Zr5Ru6Ga in Immm, #71 by r2SCAN → ε_2 at 0.5 eV excluding the intraband (Drude) term 23, ε_2 at 0.75 eV excluding the intraband (Drude) term 21, ε_2 at 1 eV excluding the intraband (Drude) term 23, ε_2 at 1.25 eV excluding the intraband (Drude) term 28, ε_2 at 1.5 eV excluding the intraband (Drude) term 30, ε_2 at 2 eV excluding the intraband (Drude) term 22
Ge23Sb23Te25Se29 glass by r2SCAN+rVV10 (remark: a learned potential made the glass; this method failed its lab check; its conductivities tend to be low) → κ_AF at 100 K 0.142 W m-1 K-1, κ_AF at 150 K 0.148 W m-1 K-1, κ_AF at 200 K 0.151 W m-1 K-1, κ_AF at 250 K 0.152 W m-1 K-1, κ_AF at 400 K 0.154 W m-1 K-1, κ_AF at 500 K 0.154 W m-1 K-1
ScTaSi2O8 in I-4m2, #119 by r2SCAN → energy above the convex hull 35 meV/atom, cohesive energy of the solid 6.89 eV atom⁻¹, volumetric mass density 5.48 g cm⁻³, formation enthalpy with spin-orbit coupling -3.214 eV atom⁻¹
Zr4InGeN2 in P-6m2, #187 by r2SCAN → formation energy per atom -1.25 eV atom⁻¹
Ca3Ni4Ge2 in C2/m, #12 by r2SCAN → shortest Ni–Ge distance 2.37 Å, shortest Ca–Ni distance 2.87 Å
Be2Te7Cl6 in Pnnm by r2SCAN+rVV10 → formation energy per atom -0.83 eV atom⁻¹
Fm-3m PbSe(100) on Pbam PbZrO3(001) by r2SCAN+rVV10 → work of separation 1.15 J/m², shortest interfacial contact distance 2.62 Å, interface dipole Δ 0.530 eV
CaMgTi2O6 in R3, #146 by HSE06 → theoretical E_g^dir 5.35 eV, volumetric mass density 3.86 g cm⁻³, decomposition energy ΔE_d (compound minus competing phases) 27 meV/atom